V₂Re₇ [P-3m1] by PBEsol+DMFT => Sommerfeld coefficient γ 16.308 mJ/(mol K²)
ZrNb₂Al [P4/mmm] by PBEsol+DMFT => Sommerfeld coefficient γ 11.600 mJ/(mol K²)